orthorhombic BaCaPdSi3 [Fmmm]
functional: DFT-r2SCAN
average QTAIM charge of Ba: 1.24 e
average QTAIM charge of Ca: 1.43 e
average QTAIM charge of Pd: -0.97 e
average QTAIM charge of Si: -0.57 e